First-principles data

Fe8O9 in #2 by harmonic phonons (r²SCAN+U, with PBEsol+U's Born charges) -> r2SCAN+U vibrational entropy S_vib at 298 K 352 J/(mol K), vibrational heat capacity C_v at 298 K from r2SCAN+U harmonic phonons 348 J/(mol K), lowest phonon frequency at cell-doubling wave vectors (r2SCAN+U, negative if imaginary) 63 cm-1, first phononic bandgap edge ratio f_upper/f_lower from r2SCAN+U (1 when there is no gap) 1, ω_max(Γ) (r2SCAN+U, no LO-TO splitting) 557 cm-1, largest imaginary phonon frequency (r2SCAN+U, reported as negative, 0 if none) 0 cm-1